Computed values

- ullmannite-type BiIrSe, Cl_Se defect, at the allowed chemical potentials that minimize its formation energy: r2SCAN with HSE06 band edges (remark: further charges may be stable) defect formation energy E^f for a mid-gap Fermi level 1.26 eV
- orthorhombic CuLuS3Sr in Cmcm, No. 63, V_Sr defect, at the allowed chemical potentials that minimize its formation energy: r2SCAN with HSE06 band edges (remark: further charges may be stable) defect formation energy E^f for a mid-gap Fermi level 0.09 eV
- HfS2 in R-3m, Ta on Hf's site, in the growth that favours it most: r2SCAN+rVV10 with HSE06 band edges (remark: further charges may be stable) defect formation energy E^f for a mid-gap Fermi level 0.24 eV
- orthorhombic MgO4Zn3 in Pmn2_1, No. 31, Mg_Zn defect, 4b lattice site, (x, y, z) = (0.25, 0.33, 0.5), growth limit where this defect forms most easily: r2SCAN with HSE06 band edges defect formation energy E^f for a mid-gap Fermi level 0.12 eV
- monoclinic BiO9Sb3 in P2_1/m, No. 11, H_i defect, at the chemical potentials of the host's decomposition phases: r2SCAN with HSE06 band edges (remark: further charges may be stable) defect formation energy E^f for a mid-gap Fermi level -0.56 eV
- Ca2ZrO4 in Pbam, Ca vacancy, in the growth that favours it most: r2SCAN with HSE06 band edges (remark: further charges may be stable) defect formation energy E^f for a mid-gap Fermi level 0.60 eV
- cubic F6InY in Fm-3m, No. 225, V_F defect, at the allowed chemical potentials that minimize its formation energy: r2SCAN with HSE06 band edges defect formation energy E^f for a mid-gap Fermi level 0.26 eV
- Ag4P2S7 in C2/c, interstitial Li, in the growth that favours it most: r2SCAN with HSE06 band edges (remark: further charges may be stable) defect formation energy E^f for a mid-gap Fermi level 1.49 eV
- monoclinic Al2InSb3 in Cc, No. 9, H_i defect, at the allowed chemical potentials that minimize its formation energy: r2SCAN+rVV10 with HSE06 band edges defect formation energy E^f for a mid-gap Fermi level 1.65 eV
- Be2TeSe in I-42d, Ni on Be's site, in the growth that favours it most: r2SCAN with HSE06 band edges defect formation energy E^f for a mid-gap Fermi level 0.88 eV
- AgCd2AlS4 in I-42m, Si on Al's site, in the growth that favours it most: r2SCAN with HSE06 band edges defect formation energy E^f for a mid-gap Fermi level 0.20 eV
- triclinic Ca2HNaO9Si3 in P-1, No. 2, Li_Ca defect, Wyckoff 2i, x = 0.36, y = 0.42, z = 0.15, growth conditions giving the defect its lowest formation energy: r2SCAN with HSE06 band edges (remark: further charges may be stable) defect formation energy E^f for a mid-gap Fermi level 0.31 eV
- rhombohedral AlGa3O6 in R-3, No. 148, F_O defect, 18f site at (0.01, 0.7, 0.12), most favorable growth conditions for the defect: r2SCAN with HSE06 band edges defect formation energy E^f for a mid-gap Fermi level -0.34 eV
- tetragonal thorium nitride iodide in P4/nmm, No. 129, V_I defect, at the allowed chemical potentials that minimize its formation energy: r2SCAN+rVV10 with HSE06 band edges (remark: further charges may be stable) defect formation energy E^f for a mid-gap Fermi level 0.15 eV
- stannite CdCu2GeTe4, Mg_Cu defect, at the allowed chemical potentials that minimize its formation energy: r2SCAN+rVV10 with HSE06 band edges defect formation energy E^f for a mid-gap Fermi level 0.53 eV
- Ag2CdSnSe3S in Cm, interstitial H, in the growth that favours it most: r2SCAN+rVV10 with HSE06 band edges defect formation energy E^f for a mid-gap Fermi level 1.10 eV
- Au2(SeO3)2(SeO4) in Cmc21, interstitial O, in equilibrium with the phases into which the crystal would decompose: r2SCAN+rVV10 with HSE06 band edges defect formation energy E^f for a mid-gap Fermi level 1.17 eV
- monoclinic CdCu2GeSe3Te in Cm, No. 8, F_Te defect, at the allowed chemical potentials that minimize its formation energy: r2SCAN+rVV10 with HSE06 band edges defect formation energy E^f for a mid-gap Fermi level 1.39 eV
- wurtzite gallium arsenide, Si_Ga defect, at the allowed chemical potentials that minimize its formation energy: r2SCAN with HSE06 band edges defect formation energy E^f for a mid-gap Fermi level 0.49 eV
- tetragonal As2Mg in I4_122, No. 98, V_Mg defect, at the allowed chemical potentials that minimize its formation energy: r2SCAN with HSE06 band edges (remark: further charges may be stable) defect formation energy E^f for a mid-gap Fermi level 2.02 eV
- orthorhombic B4HoMo in Pbam, No. 55, Al_B defect, Wyckoff site 4h, x = 0.21, y = 0.81, z = 0.5, growth conditions giving the lowest defect formation energy: r2SCAN with HSE06 band edges defect formation energy E^f for a mid-gap Fermi level 2.35 eV
- Ag2MgSnS4 in P-42m, V on Sn's site, in the growth that favours it most: r2SCAN with HSE06 band edges defect formation energy E^f for a mid-gap Fermi level 0.66 eV
- stannite silver zinc tin sulfide, Ni_Sn defect, at the allowed chemical potentials that minimize its formation energy: r2SCAN with HSE06 band edges defect formation energy E^f for a mid-gap Fermi level 1.63 eV